formula & space group & theory & result \\
\hline
CuAlTe2 & I-42d & PET-OMat-S (machine-learned potential) & conventional cell volume (Z = 4) 447.6 Å³ \\
Ti2AlRuN4 & P-6m2 & r2SCAN+D3(BJ)-ATM & unit cell volume 76.06 Å³; number of formula units Z 1 \\
rhombohedral Th$_{2}$AsI$_{2}$ & R$\bar{3}$m & r2SCAN+rVV10 & unit-cell volume (hexagonal axes) 507.8 Å³; number of formula units Z 3; volume per atom 33.85 Å³ \\
cubic TiOsTl$_{2}$ & F$\bar{4}$3m & BEEF-vdW & volume of the unit cell 320.5 Å³; number of formula units Z 4 \\
tetragonal Zr$_{4}$TaGe$_{3}$ & I4/mcm & PET-OMat-S (machine-learned potential) & unit-cell volume 609.8 Å³; number of atoms in the cell 32; volume per atom 19.06 Å³ \\
triclinic Li$_{13}$Co$_{6}$RuO$_{20}$ & P1 & r2SCAN+U & volume of the conventional unit cell (Z = 1) 323.6 Å³ \\
Rb5Hf2F13 & C2/m & r²SCAN & unit cell volume 753.2 Å³; number of atoms in the cell 40; volume per atom 18.83 Å³ \\
Ag2HfCl6 & P-31m & r2SCAN+rVV10 & unit cell volume (Z = 1) 213.3 Å³ \\